Computed values

Dy2Ni2Sn (space group Immm, no. 71) by r²SCAN -> unit cell volume (10 atoms) 196.0 Å³
Nb3Al3C5 (space group P63/mmc, no. 194) by SevenNet-0 (machine-learned potential) -> volume of the conventional unit cell (22 atoms) 255.1 Å³
SnGeSeTe (space group P4mm, no. 99) by GGA-PBEsol -> volume of the unit cell 107.7 Å³, number of atoms in the cell 4
Al3VC2P2 (space group P-3m1) by r²SCAN -> volume of the unit cell 190.7 Å³, number of atoms in the cell 16, volume per atom 11.92 Å³
LaRhSi3 (space group I4mm, no. 107) by HSE06 -> unit-cell volume 178.0 Å³, number of atoms in the cell 10
GdHIBr (space group P63mc, no. 186) by r2SCAN+rVV10 -> unit cell volume 198.3 Å³, number of atoms in the cell 8, volume per atom 24.79 Å³
W2MoO9 (space group Cmmm, no. 65) by GGA-PBE -> volume of the unit cell 336.9 Å³, number of formula units Z 2
In3GaAs2P2 (space group Pmm2) by r²SCAN -> volume of the unit cell 204.7 Å³, number of atoms in the cell 8